Simulation summary

Ta₃MoRu₄Au₄ in Imm2
functional: r²SCAN
remark: doubtful: the cell and its end members may not have kept one structure
energy of mixing ΔE_mix (reference states: TaRuAu and MoRuAu, both in space group I4mm): 12.81 meV/atom